DFT results

Formula, Space group, System, Method, Remark, Result
Pt2Cu3Al3, P-62m, -, DFT (r2SCAN), -, calculated band gap 0.00 eV
CsKAu4P2, "I-4m2, #119", -, r2SCAN+rVV10, -, E_above_hull 49 meV atom⁻¹; cohesive energy (E_coh) 3.39 eV atom⁻¹; mass density 6.82 g/cm3; formation enthalpy with spin-orbit coupling -0.378 eV atom⁻¹
TiAlSi, Cmcm, spin-orbit: if heavy, DFT (r2SCAN), -, "electron-phonon resistivity at 300 K along the direction of highest conductivity 8.99 micro-ohm cm; maximum-to-minimum directional resistivity ratio 3.07; ρ_ph(77 K) from Ziman's formula (r2SCAN, with any SOC correction) 1.14 micro-ohm cm; phonon-limited TCR at 300 K (r2SCAN, including any SOC correction) 0.410 % per K; τ_Drude (300 K, r2SCAN, SOC-corrected where applicable) 17.1 fs; Drude plasma frequency from r2SCAN, SOC-corrected where applicable 4.46 eV"
LaZn10Al2, Fmmm, -, DFT (r2SCAN), -, shear modulus G 53.1 GPa; Young's modulus 132 GPa; Poisson's ratio ν 0.25; mass density 6.72 g/cm3; K 86.2 GPa; universal anisotropy 0.30
TiTaRh6, "P4/mmm, #123", -, DFT (r2SCAN), -, position of the reflectivity dip 740 nm; reflectance at the dip minimum 57 %
Zn8GaAl2, C2/m, -, DFT (r2SCAN), -, number of electrons in occupied 3d states per Zn atom 10; occupied Zn 3d band center relative to the Fermi level -7.91 eV; number of electrons in occupied 4s states per Ga atom 1.7; occupied Ga 4s band center relative to the Fermi level -6.60 eV; number of electrons in occupied 4p states per Ga atom 3.3; occupied Ga 4p band center relative to the Fermi level -4.04 eV
In2S, P-3m1, -, r2SCAN+rVV10, -, B_0 36 GPa
germanium(IV) sulfide, "I-42d, #122", "substitutional Fe impurity at the Ge site, 1 in 16", DFT (r2SCAN), -, total spin magnetic moment of the cell 4 μB; maximum site-projected spin moment 3.141 μB
SrCaSi, "Pnma, #62", substitutional Li impurity at the Sr site, r2SCAN with HSE06 band edges, -, charge-state transition level (0/1-) referenced to the VBM 0.01 eV; charge-state transition level (0/1-) under the CBM 0.84 eV
WRe2Te4, P-1, -, r2SCAN+rVV10, -, B_0 52 GPa
TbCuS2, "P21/c, #14", -, DFT (r2SCAN), -, Cu-site V_zz 1.29 ×10²¹ V/m²; Cu quadrupolar asymmetry parameter η_Q 0.65; magnitude of C_Q(Cu) 6.87 MHz; highest pure quadrupole resonance frequency of copper 3.67 MHz
VB2O4, "C2/c, #15", -, r2SCAN+U+rVV10, -, magnetization M 0.00 μB/atom
InAlO3, Pnma, at 300 K, DFT (r2SCAN), -, third-order force as a percentage of the second-order force for classical thermal displacements 12; 100 × τ_4ph⁻¹/τ_total⁻¹ for heat-carrying modes 8; percentage contribution of tunneling to thermal conductivity 8
V5W4Rh, "P4/mmm, #123", -, DFT (r2SCAN), -, "CIE 1976 lightness 80; a* coordinate in CIELAB color space 4; yellowness (b*) 1; CIE 1976 a,b chroma 5"
LaBiO4, C2/c, "Sn on Bi's site, in equilibrium with the phases into which the crystal would decompose", r2SCAN with HSE06 band edges, further charges may be stable, defect formation energy at the valence band maximum (q = +3) -1.37 eV; defect formation energy at the valence band maximum (q = +1) 0.67 eV; defect formation energy at the valence band maximum (q = 0) 1.63 eV; defect formation energy at the valence band maximum (q = -1) 2.79 eV
Cs2BeO2, "P21/c, #14", -, DFT (r2SCAN), -, splitting between the lowest and next conduction bands at the conduction band minimum 1.06 eV; smallest separation ΔE_min to the next band for near-edge hole states 0.00 eV; m_h* along the lightest direction 3.76 m0; m_h* along the heaviest direction 21.39 m0; energy separation between the VBM and the opposite-spin valence band edge 0.00 eV; splitting between the top two valence bands at the VBM 0.02 eV
C16H10ZnN4O2, "P-1, #2", at 1 GPa, DD-RSH-CAM, -, calculated band gap 4.50 eV
Zr3PdPt2Zn2In, "Amm2, #38", -, DFT (r2SCAN), -, N(E_F) with SOC 0.56 per eV per atom
YMg2Cu9, "P63/mmc, #194", dilute Se impurity, DFT (r2SCAN), it replaces Cu; with a chemical potential of -0.1 eV for the replaced atom, enthalpy of solution from the pure element -0.97 eV
lead zirconate titanate 50/50, "Cm, #8", -3% biaxial strain in the (010) plane, DFT (PBEsol), -, E_strained − E_unstrained 18.47 meV atom⁻¹; mean in-plane stress σ_∥ (positive = tensile) -7.615 GPa
Zn3BeS4, "R3m, #160", -, DFT (r2SCAN), -, magnetization M 0.00 μB/atom
La8MgCu2, "C2/m, #12", -, DFT (r2SCAN), -, average QTAIM atomic volume of La 31.8 Å3; average QTAIM atomic volume of Mg 32.2 Å3; average QTAIM atomic volume of Cu 29.4 Å3
Hf2MoPtSi2, Pmn21, "(100) surface, 11.1 Å film", DFT (PBEsol), -, surface energy σ 2.56 J/m2
LaAuAg, "I4mm, #107", -, DFT (PBEsol), -, average DOS within approximately ±0.2 eV of the Fermi level 0.524 states/eV per atom; mean magnitude of the group velocity on the Fermi surface 5.920 10⁵ m/s
HfTiFe2Ir2Ga2, "P-4m2, #115", -, DFT (r2SCAN), -, average volume per atom 13.9 Å³/atom
Ta3NiB3, "Cmcm, #63", -, DFT (r2SCAN), -, ε_1 at 633 nm 5.5; imaginary dielectric function ε_2(633 nm) 20
MgTeO4, P2/c, "(010) surface, ending in 2 O over Mg, from the bulk band edges", hybrid DFT (HSE06), -, E_vac − E_VBM 8.50 eV
K2NaTa3O9, P-3m1, -, DFT (PBEsol), -, B_0 205 GPa
Ti on Si(111), -, -, DFT (r2SCAN), -, interface energy -1.70 J/m2
Ac2MnSbS6, P21/c, -, DFT (r2SCAN), -, electronic density of states at the Fermi level N(E_F) 0.12 per eV per atom
HfPdAg, "Cmcm, #63", -, DFT (r2SCAN), -, plasma frequency 4.43 eV; rms Fermi velocity ⟨v_F²⟩^(1/2) 6.63 ×10⁵ m/s; resistivity–mean free path product (ρλ) 17.4 ×10⁻¹⁶ Ω m²; lowest plasma frequency ω_p 3.96 eV; maximum plasma energy ħω_p 4.75 eV; product of resistivity and electron mean free path along the most favourable axis 15.2 ×10⁻¹⁶ Ω m²
B5PN2Sb2, "I-4m2, #119", -, vdW-DF, -, average volume per atom 12.0 Å³/atom